Computed values

At the the study of a defect in HSE06 (with r2SCAN's lattice and size correction) level, Cr on Al's site in Al2BiAs (space group I-42d) shows a defect's donor level by HSE06, below the conduction-band bottom of 1.33 eV, a defect's acceptor level by HSE06, above the valence-band top of 0.58 eV and a defect's deepest level by HSE06, from the nearer band edge of 0.58 eV.
According to the study of a defect in HSE06 (with r2SCAN's lattice and size correction), H at an interstitial site in Ga$_{2}$BAs$_{3}$ (space group Cmc2$_{1}$) has a defect's donor level by HSE06, below the conduction-band bottom of 1.07 eV, a defect's acceptor level by HSE06, above the valence-band top of 0.43 eV, a defect's deepest level by HSE06, from the nearer band edge of 0.43 eV and a formation energy of interstitial H⁺ at the valence-band top, from H2 gas, by HSE06 of 1.70 eV.